Computed values

Compound; Symmetry; Theory; S_vib(50 K) [J/(mol K)]; S_vib(100 K) [J/(mol K)]; S_vib(200 K) [J/(mol K)]; S_vib(298 K) [J/(mol K)]; S_vib(600 K) [J/(mol K)]; S_vib(1000 K) [J/(mol K)]; lab value
La₂O₃ (lanthanum oxide); R3̄c, No. 167; r2SCAN; 12.0; 39.0; 92.5; 133.5; 214.5; 276.5; La2O3 (P-3m1): standard entropy = 30.6 cal/(mol K) (298 K)
MoAl₄; Cm, No. 8; r2SCAN; 4.5; 25.5; 77.0; 118.0; 199.0; 261.5; -
Pb₃P₄O₁₃; P1̄, No. 2; r2SCAN; 62; 156; 312; 434; 706; 938; -
Ca2MnGaS5; Cmc21; r2SCAN; 21.6; 77.4; 185.4; 262.8; 412.2; 525.6; -
Ba₄RhO₆; R3̄c, No. 167; r2SCAN; 34; 101; 220; 310; 488; 626; -
half-Heusler GdPtSb; -; r2SCAN; 18.0; 51.6; 97.5; 126.0; 177.6; 215.7; -
SrV₂O₆ (strontium metavanadate); Pnma, No. 62; r2SCAN; 10.8; 43.2; 113.4; 172.8; 303.3; 411.3; -
MgZnSeS; P3m1; r2SCAN; 13.6; 40.4; 88.8; 123.6; 189.6; 240.0; -
CsAgPSe₃; P2₁/c, No. 14; r2SCAN+rVV10; 57.0; 119.4; 201.6; 255.6; 356.4; 432.0; -
Tb2OS2; P21/c; r2SCAN; 13.5; 44.5; 101.0; 143.0; 224.5; 287.0; -
TmAgTe₂; P3̄m1, No. 164; r2SCAN+rVV10; 39.6; 90.8; 154.8; 193.2; 262.4; 313.2; -
Cu₂CdSiS₄; Pmn2₁, No. 31; r2SCAN; 30.4; 83.2; 173.6; 240.0; 370.4; 469.6; -
NiC₆N₂H₄Br₂; Pmc2₁, No. 26; r2SCAN+rVV10; 32; 84; 171; 237; 394; 542; -
CuMoF6; P-1; r2SCAN+U; 17.6; 57.6; 136.0; 197.6; 323.2; 422.4; -
MgPtSi; Pnma, No. 62; r2SCAN; 11.1; 31.5; 67.2; 93.0; 142.5; 180.3; -
melilite-type Er₂Be₂GeO₇; -; r2SCAN; 13; 48; 127; 198; 364; 505; -